Calculated properties

orthorhombic Sb2Se3 (Pnma)
functional: MACE-MPA-0+D3(BJ) (machine-learned potential)
conventional cell volume: 547.5 Å³
number of formula units Z: 4

Y2AuCu (P4/mmm, #123)
functional: N12
conventional cell volume (Z = 1): 86.70 Å³

Cu2AuAlS4 (I-42m, #121)
functional: DFT (r2SCAN)
unit-cell volume (16 atoms): 304.5 Å³

Sr2ZrPbO6 (P4mm, #99)
functional: DFT-PBE
cell volume V: 156.1 Å³
number of atoms in the cell: 10
volume per atom: 15.61 Å³